DFT results

Ta5 Zr1 (#65) by r2SCAN -> plasma frequency ω_p 6.42 eV, √⟨v_F²⟩ 4.56 ×10⁵ m/s, bulk resistivity × electron mean free path 5.89 ×10⁻¹⁶ Ω m², smallest principal plasma frequency 5.63 eV, maximum plasma energy ħω_p 7.46 eV, electrical resistivity times electron mean free path (ρ·λ) for transport along the best axis 4.33 ×10⁻¹⁶ Ω m²
Ga3 In3 S2 Se4 (#156) by r²SCAN+D3(BJ) -> lattice constant a 3.823 Å, lattice parameter c 24.54 Å
Au1 In1 La3 Mg2 Pt2 (#38) by r2SCAN -> energy width ΔE of the hyperbolic window 0.00 eV, average interband contribution to Im(ε) in the 800–2500 nm range 37
La4Au3O4Cl (Amm2) by r2SCAN -> energy above the hull (EAH) 30 meV per atom, cohesive energy 5.87 eV per atom, crystallographic density D_x 8.35 g/cm^3, formation energy with SOC -2.632 eV per atom
As4 Ba2 Pd3 Sc1 (#115) by r2SCAN -> plasma frequency ω_p 2.85 eV, √⟨v_F²⟩ 4.57 ×10⁵ m/s, bulk resistivity × electron mean free path 32.8 ×10⁻¹⁶ Ω m², smallest principal plasma frequency 0.97 eV, maximum plasma energy ħω_p 3.42 eV, electrical resistivity times electron mean free path (ρ·λ) for transport along the best axis 23.4 ×10⁻¹⁶ Ω m²
Au9 Pd3 Sr1 (#12) by r2SCAN -> nearest-neighbour bond length d(Pd–Au) 2.70 Å, minimum Au–Au interatomic distance 2.72 Å, nearest-neighbour bond length d(Sr–Au) 3.20 Å
Rh2 Sb1 Sn1 (#31) by r2SCAN -> nearest-neighbour bond length d(Rh–Sb) 2.60 Å, nearest-neighbour bond length d(Rh–Sn) 2.63 Å
Ba2 Cl7 Eu1 (#14) by r²SCAN+rVV10 -> energy above the hull (EAH) 21 meV per atom, cohesive energy 4.38 eV per atom, crystallographic density D_x 4.02 g/cm^3
Bi4 Se7 Sn1 (#164) by revTPSS -> electron effective mass m* 0.15 m0
HgC3NH4Cl2 (#2) by r²SCAN+rVV10 shifted to the HSE06 gap -> zero-frequency electronic refractive index 1.83, high-frequency dielectric constant ε_∞ 3.36, refractive index at 589 nm 1.87, Δn(λ → ∞) 0.154, birefringence at a wavelength of 589 nm 0.172, Abbe value 28
Fd-3m NdPt2(100) on I-42m Cu2ZnGeS4(001) by r²SCAN+rVV10 with HSE06 band edges (remark: this method failed a lab check: a barrier's change between two metals on one substrate; 4f levels left out) -> φ_Bn 0.33 eV, φ_Bp 1.33 eV
Ca1 La1 O6 Ti2 (#7) by r²SCAN+U -> VB effective density of states at room temperature 2.2e+20 cm^-3, E(VB) − E(VB−1) in the spin channel of the valence-band maximum 0.00 eV
Hf1 Pb2 S4 (#55) by r2SCAN -> r²SCAN bandgap excluding SOC 1.46 eV
Cl6 Cs2 Cu2 Tl1 (#12) by r²SCAN+U+rVV10 -> zz component of the Cu electric-field-gradient tensor in its principal axis system 8.43 ×10²¹ V/m², EFG asymmetry parameter η at the Cu site 0.19, abs(C_Q) for Cu 44.9 MHz, highest NQR transition frequency for Cu 22.6 MHz
Se4 Sn1 Zn2 (#82), zinc-site vacancy (VZn), 2a site at (0, 0, 0) by r²SCAN+rVV10 with HSE06 band edges (remark: further charges may be stable) -> zero-phonon line energy E_ZPL for capture of an electron by the defect with charge -1 0.84 eV, Franck–Condon relaxation energy on electron trapping by the -1 charge state 0.30 eV, avg. phonon energy (e⁻ capture at q = -1) 19 meV, lower-bound estimate of the Huang–Rhys parameter S for electron trapping in charge state -1 15.8, classical CC-diagram barrier to nonradiative electron trapping by a defect of charge -1 0.25 eV, PL peak position for radiative electron capture by the -1 charge state 0.54 eV
Co1 N2 Sr2 (#139) by r²SCAN shifted to the HSE06 gap -> computed absorption onset relative to the band gap 0.39 eV, optical absorption edge at 10 μm⁻¹ (direct transitions only) 2.87 eV, direct contribution to the absorption coefficient at 589 nm 0.00 per μm, maximum theoretical PV efficiency for a 0.5-micrometer-thick absorber (direct absorption only) 9.0 %